Simulation summary

Ti2TaSi6 in C222; HSE; unit-cell volume (18 atoms) 252.8 Å³
PtCu2Sn2 in P-6m2; MS0; unit-cell volume (Z = 1) 88.81 Å³
W3TaSi8 in Immm; PET-OMat-S (machine-learned potential); unit-cell volume (Z = 2) 334.6 Å³; volume per atom 13.94 Å³
Pb2FeTaO6 in R3m; r2SCAN+U; unit-cell volume (hexagonal axes, 30 atoms) 391.2 Å³